The (10-1) surface of SrBiO3 [P21/c] was studied in r2SCAN+rVV10, where its γ_surf equals 0.90 J/m2.